HP2-SiS2, S vacancy, atomic position 4e: 0.41, 0.14, 0.58 by r2SCAN with HSE06 band edges => transition level above valence band (+2/0) 0.87 eV, transition level below conduction band (+2/0) 3.00 eV, transition level above valence band (0/-1) 3.41 eV, transition level below conduction band (0/-1) 0.45 eV, transition level above valence band (-1/-2) 3.83 eV, transition level below conduction band (-1/-2) 0.03 eV
NaBa3TaO6 in R-3c, No. 167, substitutional F on the O site by r2SCAN with HSE06 band edges (remark: further charges may be stable) => transition level above valence band (+1/0) 4.58 eV, transition level below conduction band (+1/0) 0.35 eV
NbAuAl in I4mm, No. 107 by r2SCAN => plasma frequency 4.14 eV, rms Fermi velocity 4.15 ×10⁵ m/s, resistivity times mean free path 13.1 ×10⁻¹⁶ Ω m², lowest plasma frequency 2.81 eV, highest plasma frequency 4.66 eV, resistivity times mean free path along best axis 10.4 ×10⁻¹⁶ Ω m²
TlAgPuCl6 in P-31c, No. 163 by r2SCAN+U => field gradient Vzz (Tl) -3.26 ×10²¹ V/m², field gradient's asymmetry (Tl) 0.25, field gradient Vzz (Ag) 1.16 ×10²¹ V/m², field gradient's asymmetry (Ag) 0.14, field gradient Vzz (Cl) -5.80 ×10²¹ V/m², field gradient's asymmetry (Cl) 0.79